First-principles data

When CrPd5As (P4/mmm) is calculated with r2SCAN, the unit cell volume (Z = 1) is 108.9 Å³ and the volume per atom is 15.56 Å³. When SrCd2O3 (R3m) is calculated with r2SCAN, the unit-cell volume (hexagonal axes) is 302.6 Å³ and the number of atoms in the cell is 18. When trigonal Cl6InPbSc (P312) is calculated with PBEsol, the unit-cell volume is 275.9 Å³ and the number of formula units Z is 1. We ran MACE-MPA-0 (machine-learned potential) on rhombohedral MnO3Ru (R3c) (remark: doubtful: it relaxed to a cell whose proportions differ from the given one's by over 8%) and found that its cell volume V (hexagonal axes, Z = 6) is 332.7 Å³. When D023 zirconium trialuminide (I4/mmm) is calculated with revPBE, the unit cell volume (Z = 4) is 283.5 Å³. We ran PBEsol on diamond-cubic Ge (Fd-3m) and found that its cell volume V is 182.8 Å³ and its number of atoms in the cell is 8. We ran PBEsol on cubic Li3Pb (Fm-3m) and found that its volume of the unit cell (Z = 4) is 289.4 Å³. When orthorhombic CoGe2Yb (Cmcm) is calculated with r2SCAN, the cell volume is 280.2 Å³, the number of atoms in the cell is 16 and the volume per atom is 17.51 Å³. When monoclinic Se5Sn3 (Pm) is calculated with r2SCAN+rVV10, the volume of the unit cell (48 atoms) is 1273 Å³. We ran PBEsol on orthorhombic Co3O5Sr2 (Immm) and found that its unit cell volume is 238.6 Å³ and its number of formula units Z is 2. When Hf3BC3 (P4/mmm) is calculated with PBEsol, the cell volume is 81.54 Å³, the number of formula units Z is 1 and the volume per atom is 11.65 Å³. We ran r2SCAN on La2MnRh3Sn4 (P-4m2) and found that its volume of the conventional unit cell is 223.0 Å³, its number of atoms in the cell is 10 and its volume per atom is 22.30 Å³. We ran r2SCAN on tetragonal CdHgSe4Zn2 (I-4) and found that its volume of the unit cell is 411.3 Å³ and its number of formula units Z is 2. We ran r2SCAN on tetragonal HfScSi2V2 (P4mm) and found that its cell volume (Z = 1) is 96.78 Å³ and its volume per atom is 16.13 Å³. We ran PBEsol on tetragonal AlBiO6Sr2 (I4/m) and found that its unit cell volume is 249.5 Å³, its number of atoms in the cell is 20 and its volume per atom is 12.48 Å³. When purple plague (gold dialuminide) is calculated with WC, the conventional cell volume (Z = 4) is 217.9 Å³ and the volume per atom is 18.16 Å³.